formula; symmetry; case; functional; E(ε) − E(0) [meV/atom]; uniaxial normal stress (compression negative) [GPa]
NaBrF2; P63/mmc; -1.5% uniaxial strain along [0001], other dimensions held; rSCAN; 2.008; -1.194
TiNiGe; Pnma, #62; under uniaxial strain of -2% in the [010] direction; DFT (PBEsol); 3.007; -3.414